Compound; Space group; Method; Result
TcRhGeAs; P21/m; PBEsol; conventional cell volume (8 atoms) 120.0 Å³
Ta2TiW3; Cmmm; r²SCAN+D3(BJ)-ATM; "conventional cell volume 197.0 Å³; number of formula units Z 2; volume per atom 16.42 Å³"